First-principles data

| Formula | Space group | Functional | Result |
|---|---|---|---|
| Na4LiI5 | Immm | r2SCAN+D4 | volume of the unit cell 639.6 Å³; number of atoms in the cell 20 |
| YNi4P2 | P42/mnm | r²SCAN | volume of the unit cell 177.9 Å³; number of formula units Z 2 |
| L12 NbZn$_{3}$ | - | PET-OMAD-S (machine-learned potential) | volume of the unit cell (Z = 1) 58.32 Å³; volume per atom 14.58 Å³ |
| chalcopyrite AgGaS$_{2}$ | I$\bar{4}$2d | PET-OMAD-S (machine-learned potential) | volume of the unit cell 335.4 Å³; number of atoms in the cell 16; volume per atom 20.96 Å³ |
| rhombohedral CoCl$_{3}$ | R$\bar{3}$ | r2SCAN+rVV10 | volume of the unit cell (hexagonal axes) 475.1 Å³; number of atoms in the cell 24 |
| monoclinic CuInW$_{2}$O$_{8}$ | C2/c | GGA-PBEsol | volume of the unit cell (48 atoms) 550.9 Å³ |
| cubic Cs$_{2}$RbVCl$_{6}$ | Fm$\bar{3}$m | r2SCAN+U+rVV10 | volume of the unit cell 1272 Å³; number of atoms in the cell 40 |
| RhNiAl2 | Fm-3m | PET-OMAD-S (machine-learned potential) | volume of the unit cell 200.3 Å³; number of atoms in the cell 16 |
| D03-ordered Fe$_{3}$Al | - | GGA-PBEsol | volume of the unit cell 183.8 Å³; number of atoms in the cell 16 |
| orthorhombic Co$_{13}$Fe$_{3}$ | Amm2 | MACE-MPA-0 (machine-learned potential) | volume of the unit cell (32 atoms) 357.1 Å³ |
| orthorhombic Ca$_{2}$Zr$_{2}$SO$_{5}$ | Pmn2$_{1}$ | GGA-PBE | volume of the unit cell 295.3 Å³; number of atoms in the cell 20 |
| monoclinic Ca$_{2}$Mg$_{3}$Cu$_{2}$ | C2/m | r²SCAN | volume of the unit cell (14 atoms) 319.3 Å³ |
| tetragonal CoPd$_{6}$Si | P4/mmm | LDA | volume of the unit cell 108.0 Å³; number of atoms in the cell 8 |
| orthorhombic LaInO3 | Pnma | r2SCAN+rVV10 | volume of the unit cell 278.8 Å³; number of formula units Z 4; volume per atom 13.94 Å³ |
| rhombohedral Sc$_{5}$N$_{4}$ | R$\bar{3}$m | r2SCAN+D3(BJ) | volume of the unit cell (hexagonal axes) 344.3 Å³; number of atoms in the cell 27 |
| trigonal WNb$_{2}$S$_{4}$Se$_{2}$ | P3m1 | rev-vdW-DF2 | volume of the unit cell (Z = 1) 182.3 Å³ |